First-principles data

orthorhombic PSF<sub>3</sub> (thiophosphoryl trifluoride) (Pmn2<sub>1</sub>) by r2SCAN+D3(BJ) → volume of the unit cell 176.5 Å³, number of atoms in the cell 10
trigonal Cd<sub>4</sub>Be<sub>2</sub>STe<sub>5</sub> (P3m1) by PET-OMAD-S (machine-learned potential) → volume of the unit cell 343.9 Å³, number of formula units Z 1, volume per atom 28.66 Å³
CaTi2S4 (Imma) by DFT (PBEsol) → volume of the unit cell 578.6 Å³, number of formula units Z 4
anatase TiO2 (I41/amd) by SevenNet-l3i5+D3(BJ) (machine-learned potential) → volume of the unit cell 138.1 Å³, number of formula units Z 4